SevenNet-l3i5 (machine-learned potential) gives monoclinic Pd3Si4 (space group C2/m, No. 12) a volume of the unit cell of 226.6 Å³ and a number of atoms in the cell of 14.